DFT results

## C4H8N10O2 [P-1]
r2SCAN+rVV10 results
bulk modulus: 29 GPa

## Sr5Te4Se [I4/mmm], at 300 K
r2SCAN+rVV10 results
cubic forces at classical thermal displacements percent of harmonic: 18
four phonon percent of heat carrying phonons scattering: 17
tunnelling percent of conductivity: 4

## Ga2Al2As3Sb [C2], -1% biaxial strain in the (001) plane
GGA-PBEsol results
volume: 23.9 Å³/atom

## La3Ir2PtSn3 [P-62m]
r2SCAN meta-GGA results
bulk modulus: 109 GPa